Simulation summary

Cs2TlSb3 (cesium thallium antimonide) (P63/mmc)
functional: PBEsol
density: 6.27 g/cm^3
D(EF): 0.36 per eV per atom

P2O2Cl2F2 (P21/m)
functional: r2SCAN+D4
density: 2.16 g/cm^3
energy above the convex hull of competing phases: 65 meV/atom

intermetallic Sc3RhPt2Sn3 (P-62m)
functional: r2SCAN
density: 9.51 g/cm^3
energy above the convex hull of competing phases: -27 meV/atom
cohesive energy (E_coh): 5.36 eV per atom
D(EF): 0.28 per eV per atom

infinite-layer SrCuO2
functional: r2SCAN
density: 5.78 g/cm^3
energy above the convex hull of competing phases: 9 meV/atom
cohesive energy (E_coh): 4.77 eV per atom
experiment: SrCuO2 (Cmcm): density = 5.32 g/cm³ (single crystal, X-ray density)

L12 ScGa3 (Pm-3m)
functional: PBE
density: 6.04 g/cm^3
energy above the convex hull of competing phases: -71 meV/atom
cohesive energy (E_coh): 3.49 eV per atom
D(EF): 0.49 per eV per atom

LiPbIrF6 (lithium lead iridium fluoride) (I-4)
functional: r2SCAN
density: 7.03 g/cm^3
energy above the convex hull of competing phases: 66 meV/atom
cohesive energy (E_coh): 4.09 eV per atom

La2Ti3O9 (lanthanum titanium oxide) (P-3c1)
functional: r2SCAN
density: 5.38 g/cm^3
energy above the convex hull of competing phases: 44 meV/atom
cohesive energy (E_coh): 6.92 eV per atom

intermetallic CrRh (P63/mmc)
functional: r2SCAN
density: 9.37 g/cm^3
energy above the convex hull of competing phases: 85 meV/atom
D(EF): 0.85 per eV per atom